Computed values

LiGdPdSn [F-43m]
functional: r²SCAN
Neel temperature: 19 K
mean field temperature: 32 K
Curie Weiss temperature: -104 K
magnon bandwidth: 5.0 meV
fastest magnon speed: 3.0 km/s
slowest magnon speed: 1.4 km/s

cobaltaustinite (CaCo(AsO₄)(OH))
functional: r2SCAN+U
Neel temperature: 17 K
mean field temperature: 22 K
Curie Weiss temperature: -10 K
magnon bandwidth: 5.3 meV
fastest magnon speed: 1.9 km/s
slowest magnon speed: 1.3 km/s